Calculated properties

defect chalcopyrite ZnGa2Se4 (I-4) / HSEsol / total spin moment 0.00 μB/formula unit
Cu2SnO4 (I41/amd) / HSE06 / total spin moment 0.00 μB/formula unit
Sn<sub>4</sub>Se<sub>3</sub>S<sub>5</sub> (Cm, monoclinic) / r²SCAN+rVV10 / total spin moment 0.00 μB/formula unit
Al<sub>2</sub>BeTe<sub>4</sub> (Amm2, orthorhombic) / r²SCAN+rVV10 / total spin moment 0.00 μB/formula unit
SnZnBaS<sub>4</sub> (Ama2, orthorhombic) / r²SCAN+rVV10 / total spin moment 0.00 μB/formula unit
Ir<sub>2</sub>LiSi (Fm-3m, cubic) / BEEF-vdW / total spin moment 0.00 μB/formula unit
Co<sub>2</sub>Ba<sub>2</sub>P<sub>2</sub>N (C2/m, monoclinic) / r2SCAN / total spin moment 0.00 μB/formula unit
Ag<sub>2</sub>XeF<sub>6</sub> (Cmce, orthorhombic) / r2SCAN / total spin moment 0.00 μB/formula unit
VGaMn<sub>3</sub>Se<sub>8</sub> (R3m, rhombohedral) / r2SCAN / total spin moment 0.00 μB/formula unit
BaSi<sub>5</sub>PN<sub>9</sub> (Cm, monoclinic) / r2SCAN / total spin moment 0.00 μB/formula unit
AgMoO<sub>5</sub>P (C2/c, monoclinic) / r²SCAN+U / total spin moment 0.00 μB/formula unit
Ta<sub>2</sub>LiO<sub>6</sub> (Cmmm, orthorhombic) / r2SCAN / total spin moment 0.00 μB/formula unit
Mn<sub>2</sub>SrAs<sub>2</sub> (P-3m1, trigonal) / r²SCAN0 (remark: in its own antiferromagnetic order) / total spin moment 0.00 μB/formula unit
Mn<sub>3</sub>Zn<sub>2</sub>SbO<sub>8</sub> (P6<sub>3</sub>mc, hexagonal) / r2SCAN / total spin moment 0.00 μB/formula unit
Na3TiOF5 (P21) / r2SCAN / total spin moment 0.00 μB/formula unit
Al<sub>4</sub>Ni<sub>3</sub>YO<sub>12</sub> (Im-3, cubic) / r2SCAN / total spin moment 3.0 μB/formula unit
iron palladium (P6<sub>3</sub>/mmc, hexagonal) / PBEsol (remark: another spin order may be lower) / total spin moment 3.20 μB/formula unit
LiMgPd2Sb2 (P-4m2) / PBE / total spin moment 0.00 μB/formula unit
zirconium(IV) molybdate (C2/m, monoclinic) / r²SCAN+rVV10 / total spin moment 0.00 μB/formula unit
mercury dithiocyanate (C2/m, monoclinic) / r2SCAN / total spin moment 0.00 μB/formula unit
Ga<sub>2</sub>Sc<sub>5</sub>Sb (Cmcm, orthorhombic) / r2SCAN / total spin moment 0.00 μB/formula unit
Mo<sub>2</sub>WBi<sub>8</sub>TeO<sub>24</sub> (P2<sub>1</sub>, monoclinic) / r2SCAN / total spin moment 0.00 μB/formula unit
WVRb<sub>2</sub>O<sub>6</sub> (P4/mmm, tetragonal) / r2SCAN / total spin moment 0.00 μB/formula unit
ThCu2As2 (Pnma) / r²SCAN+rVV10 / total spin moment 0.00 μB/formula unit